First-principles data

r2SCAN+rVV10 with HSE06 band edges predicts that interstitial Cd in Cd3BeTe4 [I-42m] (remark: further charges may be stable) has a zero-phonon transition energy for electron capture by the q = +2 defect of 1.05 eV and a relaxation energy for electron capture in charge state +2 of 0.72 eV.

r2SCAN with HSE06 band edges predicts that a Rb-site vacancy (VRb) in SmRbO2 [R-3m, No. 166] (remark: further charges may be stable) has a zero-phonon transition energy for electron capture by the q = 0 defect of 4.10 eV, a relaxation energy for electron capture in charge state 0 of 0.96 eV, an average phonon energy ⟨ħω⟩ for electron trapping at a defect of charge 0 of 39 meV, a lower limit on the Huang–Rhys factor for electron capture by a center of charge 0 of 24.5, a classical NMP barrier (e⁻ capture, initial charge state 0) of 2.56 eV and a photoluminescence peak energy for radiative recombination of a conduction-band electron with the defect in charge state 0 of 3.14 eV.

r2SCAN with HSE06 band edges predicts that Ge on Y's site in Y3CuGeS7 [P63] has a zero-phonon transition energy for electron capture by the q = 0 defect of 2.23 eV, a relaxation energy for electron capture in charge state 0 of 0.39 eV, an average phonon energy ⟨ħω⟩ for electron trapping at a defect of charge 0 of 24 meV, a lower limit on the Huang–Rhys factor for electron capture by a center of charge 0 of 16.4, a classical NMP barrier (e⁻ capture, initial charge state 0) of 2.17 eV and a photoluminescence peak energy for radiative recombination of a conduction-band electron with the defect in charge state 0 of 1.84 eV.

r2SCAN with HSE06 band edges predicts that interstitial Cu in monoclinic WO3 [P21/c] (remark: further charges may be stable) has a zero-phonon transition energy for electron capture by the q = +3 defect of 2.08 eV, a relaxation energy for electron capture in charge state +3 of 1.17 eV, a photoluminescence peak energy for radiative recombination of a conduction-band electron with the defect in charge state +3 of 0.91 eV and a full width at half maximum of the emission band at room temperature for electron capture at charge +3 of 0.66 eV.

r2SCAN with HSE06 band edges predicts that O vacancy in cerussite (PbCO3) [Pnma] (site 8d at 0.09 0.04 0.82) (remark: further charges may be stable) has an E_ZPL (hole capture, initial charge 0) of 2.42 eV, a relaxation energy E_rel (hole capture, initial charge 0) of 1.46 eV, an average phonon energy ⟨ħω⟩ for hole trapping at a defect of charge 0 of 79 meV, a classical NMP hole-capture barrier (initial charge state 0) of 0.16 eV, an emission peak energy for radiative hole capture in charge state 0 of 0.96 eV and an emission linewidth at room temperature for hole capture by the 0 charge state of 0.84 eV.

r2SCAN with HSE06 band edges predicts that a Pb antisite on the Zr site (PbZr) in PZT 80/20 [Cm, No. 8] (2a position with (x, y, z) = (0.45, 0, 0.11)) (remark: further charges may be stable) has a zero-phonon transition energy for electron capture by the q = -1 defect of 2.16 eV, a relaxation energy for electron capture in charge state -1 of 1.12 eV, an average phonon energy ⟨ħω⟩ for electron trapping at a defect of charge -1 of 61 meV, a classical NMP barrier (e⁻ capture, initial charge state -1) of 0.24 eV, a photoluminescence peak energy for radiative recombination of a conduction-band electron with the defect in charge state -1 of 1.04 eV and a full width at half maximum of the emission band at room temperature for electron capture at charge -1 of 0.68 eV.

r2SCAN with HSE06 band edges gives Ni on Zn's site in ZnAlON [Pmc21] (remark: further charges may be stable) a zero-phonon transition energy for electron capture by the q = +1 defect of 2.45 eV, a relaxation energy for electron capture in charge state +1 of 0.57 eV, an average phonon energy ⟨ħω⟩ for electron trapping at a defect of charge +1 of 76 meV, a lower limit on the Huang–Rhys factor for electron capture by a center of charge +1 of 7.4 and a photoluminescence peak energy for radiative recombination of a conduction-band electron with the defect in charge state +1 of 1.88 eV.

r2SCAN with HSE06 band edges predicts that a Be-site vacancy (VBe) in chalcopyrite beryllium silicon nitride has a zero-phonon transition energy for electron capture by the q = -1 defect of 2.19 eV, a relaxation energy for electron capture in charge state -1 of 0.78 eV, an average phonon energy ⟨ħω⟩ for electron trapping at a defect of charge -1 of 99 meV, a lower limit on the Huang–Rhys factor for electron capture by a center of charge -1 of 7.8, a classical NMP barrier (e⁻ capture, initial charge state -1) of 0.64 eV and a photoluminescence peak energy for radiative recombination of a conduction-band electron with the defect in charge state -1 of 1.41 eV.

r2SCAN with HSE06 band edges predicts that Rh replacing Zr (RhZr) in tetragonal zirconia (remark: further charges may be stable) has a zero-phonon transition energy for electron capture by the q = 0 defect of 2.96 eV, a relaxation energy for electron capture in charge state 0 of 0.86 eV, an average phonon energy ⟨ħω⟩ for electron trapping at a defect of charge 0 of 77 meV, a lower limit on the Huang–Rhys factor for electron capture by a center of charge 0 of 11.2, a classical NMP barrier (e⁻ capture, initial charge state 0) of 1.28 eV and a photoluminescence peak energy for radiative recombination of a conduction-band electron with the defect in charge state 0 of 2.10 eV.

r2SCAN with HSE06 band edges predicts that C replacing N (CN) in baddeleyite-type tantalum oxynitride has a zero-phonon transition energy for electron capture by the q = 0 defect of 1.91 eV, a relaxation energy for electron capture in charge state 0 of 0.57 eV, an average phonon energy ⟨ħω⟩ for electron trapping at a defect of charge 0 of 62 meV, a lower limit on the Huang–Rhys factor for electron capture by a center of charge 0 of 9.1, a classical NMP barrier (e⁻ capture, initial charge state 0) of 0.80 eV and a photoluminescence peak energy for radiative recombination of a conduction-band electron with the defect in charge state 0 of 1.35 eV.

r2SCAN+rVV10 with HSE06 band edges gives a Cs antisite on the Pr site (CsPr) in PrCsS2 [R-3m, No. 166] (remark: further charges may be stable) a zero-phonon transition energy for electron capture by the q = -1 defect of 1.91 eV, a relaxation energy for electron capture in charge state -1 of 0.53 eV, an average phonon energy ⟨ħω⟩ for electron trapping at a defect of charge -1 of 20 meV, a lower limit on the Huang–Rhys factor for electron capture by a center of charge -1 of 27.0, a classical NMP barrier (e⁻ capture, initial charge state -1) of 0.89 eV and a photoluminescence peak energy for radiative recombination of a conduction-band electron with the defect in charge state -1 of 1.38 eV.

r2SCAN with HSE06 band edges gives P replacing Si (PSi) in CdCuAgSiS4 [I-4, No. 82] (remark: further charges may be stable) an E_ZPL (hole capture, initial charge -1) of 1.87 eV, a relaxation energy E_rel (hole capture, initial charge -1) of 0.52 eV, an average phonon energy ⟨ħω⟩ for hole trapping at a defect of charge -1 of 31 meV, a classical NMP hole-capture barrier (initial charge state -1) of 0.88 eV, an emission peak energy for radiative hole capture in charge state -1 of 1.35 eV and an emission linewidth at room temperature for hole capture by the -1 charge state of 0.41 eV.